With r2SCAN shifted to the HSE06 gap, we obtain for orthorhombic Rb2PdAuO4 (space group Amm2) a computed energy difference ΔE (absorption onset minus band gap) of 0.12 eV, a direct absorption edge (α = 10 μm⁻¹) of 1.39 eV and an ideal solar cell efficiency η (thickness L = 0.5 μm, direct absorption) of 26.8 %.